First-principles data

compound	symmetry	theory	result
CaIn₂Pt	No. 63	r2SCAN	unit cell volume (16 atoms) 362.7 Å³; volume per atom 22.67 Å³
B₁₆Pb₃Zr₁₀	No. 187	r2SCAN	unit cell volume 370.9 Å³; number of formula units Z 1
AsCd₃Cl₃	No. 6	HSE06	unit cell volume 231.1 Å³; number of formula units Z 1
Ge₃Pt₂	No. 194	r2SCAN-L	volume of the unit cell 181.9 Å³; number of formula units Z 2
HgPSbZn₂	No. 99	PET-OMat-S (machine-learned potential)	cell volume V 127.4 Å³; number of atoms in the cell 5
ordered CdS₀.₅Se₀.₅	No. 156	PBE+D3(BJ)	unit-cell volume (4 atoms) 106.6 Å³
Cl₃O₃S₂	No. 2	r2SCAN+D4	volume of the unit cell (16 atoms) 329.8 Å³
BaPd5	P6/mmm	PBE	unit-cell volume (Z = 1) 118.9 Å³
InScYZn	No. 216	SevenNet-l3i5 (machine-learned potential)	unit cell volume (16 atoms) 369.1 Å³
HNSr₂	No. 164	MACE-MPA-0 (machine-learned potential)	cell volume V 82.33 Å³; number of formula units Z 1
MoPt₂	No. 63	r2SCAN	unit-cell volume (12 atoms) 181.4 Å³
NbS₅V	No. 11	PET-MAD-S 1.6+D3(BJ) (machine-learned potential)	volume of the unit cell 301.2 Å³; number of formula units Z 2
GeSi₂W₃	No. 123	r2SCAN	volume of the unit cell (Z = 1) 86.26 Å³
CaCuY₂	No. 123	SCAN	unit cell volume (Z = 1) 115.7 Å³; volume per atom 28.93 Å³
C₂Ni₅Pd	No. 5	PBEsol	cell volume V 161.3 Å³; number of atoms in the cell 16; volume per atom 10.08 Å³
Mn2NiCuSb2	P-4m2	MACE-MPA-0 (machine-learned potential)	unit cell volume 108.6 Å³; number of atoms in the cell 6